Calculated properties

With DFT-r2SCAN, we obtain for ilmenite-type ZnSiO3 a unit-cell volume (hexagonal axes) of 268.9 Å³ and a number of formula units Z of 6.

Calculations on Mn16AsO31 [Fmm2] with r2SCAN+U yield a unit-cell volume of 1847 Å³, a number of formula units Z of 4 and a volume per atom of 9.620 Å³.

Calculations on cinnabar CdTe [P3121] with Stillinger-Weber (force field) yield a unit-cell volume (6 atoms) of 195.0 Å³ and a volume per atom of 32.50 Å³.

Calculations on CaBaLi2Sb2 [P-3m1, no. 164] with DFT-HSE06 yield a unit-cell volume of 167.1 Å³ and a number of atoms in the cell of 6.